TASK predicts that the (001) surface of AuAl [P4/nmm] (thickness t = 15.8 Å) has a DOS near E_F (about ±0.2 eV) of 0.210 states/eV per atom.

PBEsol predicts that the (110) surface of Sc₃Ir₂Zn [P4/mmm] (thickness t = 9.0 Å) (remark: doubtful) has a DOS near E_F (about ±0.2 eV) of 0.709 states/eV per atom.

r2SCAN gives the (100) surface of MgTaGe [P4/nmm] (thickness t = 11.9 Å) a DOS near E_F (about ±0.2 eV) of 0.528 states/eV per atom.

MGGAC gives MoMn₃B₄ [Pm] a DOS near E_F (about ±0.2 eV) of 0.250 states/eV per atom, a spin polarization near E_F of 11.06 % and a highest spin moment of any atom of 2.808 Bohr magnetons.

N12-SX predicts that Ti₅Si [R32] has a DOS near E_F (about ±0.2 eV) of 0.454 states/eV per atom.

PBEsol+SOC gives the (100) surface of Co2WSi2 [I4/mmm] (3.5 Å film) a DOS near E_F (about ±0.2 eV) of 0.958 states/eV per atom, a highest spin moment of any atom of 0.880 Bohr magnetons and a largest single-atom μ_orb (magnitude) of 0.078 Bohr magnetons.

PBEsol predicts that HfPtAg₂ [I4/mmm] (lattice fixed to that of HfPtPd₂) has a DOS near E_F (about ±0.2 eV) of 0.447 states/eV per atom, an average v_F of 4.567 10⁵ m/s, a direction-averaged Drude plasma frequency of 4.602 eV, an ω_p (basal plane) of 5.182 eV, an unscreened plasma frequency along c of 3.138 eV and an orientationally averaged ρλ figure of merit of 14.96 10⁻¹⁶ Ω m².

PBEsol predicts that V3NiN [Pm-3m] has a DOS near E_F (about ±0.2 eV) of 0.956 states/eV per atom, an arithmetic mean of the Voigt and Reuss shear moduli of 108.2 GPa, a Young's modulus (Voigt–Reuss–Hill average) of 283.8 GPa, a C11 of 455.2 GPa, a C12 of 148.5 GPa and a C44 of 85.43 GPa.

PBEsol gives Rh5Ni [P4/mmm] a DOS near E_F (about ±0.2 eV) of 1.452 states/eV per atom.

LDA (VWN) predicts that Cr₅Rh [P4/mmm] (remark: doubtful) has a DOS near E_F (about ±0.2 eV) of 1.021 states/eV per atom, a spin polarization near E_F of 62.72 % and a highest spin moment of any atom of 1.666 Bohr magnetons.

LDA gives Ru2Pt [I4/mmm] a DOS near E_F (about ±0.2 eV) of 0.890 states/eV per atom and an average v_F of 5.357 10⁵ m/s.

PBEsol predicts that TaTi₂Ru₃ [P4/mmm] has a DOS near E_F (about ±0.2 eV) of 0.614 states/eV per atom.

GAM predicts that α-tantalum has a DOS near E_F (about ±0.2 eV) of 1.321 states/eV per atom and an average v_F of 5.574 10⁵ m/s.

LAK gives FeB-type TiSi [Pnma] (+1% biaxial strain in the (001) plane, other dimensions held) a DOS near E_F (about ±0.2 eV) of 0.274 states/eV per atom.

r2SCAN+SOC predicts that NbMoCdC [P3̄m1] has a DOS near E_F (about ±0.2 eV) of 0.565 states/eV per atom.

r2SCAN gives a (0001) slab of MgAg₃ (approximately 7 Å thick) a DOS near E_F (about ±0.2 eV) of 0.307 states/eV per atom.

TASK predicts that VFeCoSi [F4̄3m] (remark: doubtful) has a DOS near E_F (about ±0.2 eV) of 0.345 states/eV per atom, an average v_F of 2.519 10⁵ m/s, a spin polarization near E_F of 52.07 % and a highest spin moment of any atom of 1.479 Bohr magnetons.

SCAN+rVV10 gives Co₅Ni₃ [Cmmm] (remark: doubtful: the run may have ended in a false, metastable or unconverged electronic or spin state) a DOS near E_F (about ±0.2 eV) of 0.799 states/eV per atom, a spin polarization near E_F of -67.22 % and a highest spin moment of any atom of 1.969 Bohr magnetons.

rev-vdW-DF2 predicts that WRh₃ [Pmmn] has a DOS near E_F (about ±0.2 eV) of 0.810 states/eV per atom.

HSE06 predicts that Hf₂RuIr [Fm3̄m] has a DOS near E_F (about ±0.2 eV) of 0.738 states/eV per atom, an average v_F of 4.682 10⁵ m/s, a C11 of 115.3 GPa, a C12 of 266.7 GPa and a C44 of 90.27 GPa.

rSCAN gives TaCr2Mn [F-43m] (+2.4% biaxial strain in the (111) plane, other dimensions held) a DOS near E_F (about ±0.2 eV) of 0.523 states/eV per atom and an average v_F of 2.450 10⁵ m/s.

r2SCAN predicts that AlTaPt₂ [Pmm2] (lattice fixed to that of MgTaPt₂) has a DOS near E_F (about ±0.2 eV) of 0.414 states/eV per atom, an average v_F of 5.036 10⁵ m/s, a direction-averaged Drude plasma frequency of 4.460 eV and an orientationally averaged ρλ figure of merit of 14.84 10⁻¹⁶ Ω m².

PBEsol predicts that V₄Cr [R3̄m] has a DOS near E_F (about ±0.2 eV) of 1.367 states/eV per atom, an arithmetic mean of the Voigt and Reuss shear moduli of 39.66 GPa, a Young's modulus (Voigt–Reuss–Hill average) of 112.0 GPa, a C11 of 257.7 GPa, a C12 of 188.2 GPa and a C13 of 186.1 GPa.

HSE06 gives GaSnBi [I4mm] (+1% biaxial strain in the (100) plane, other dimensions held) a DOS near E_F (about ±0.2 eV) of 0.396 states/eV per atom, an average v_F of 13.00 10⁵ m/s, an E_strain of 1.781 meV per atom and an average in-plane normal stress (+ tensile, − compressive) of 1.188 GPa.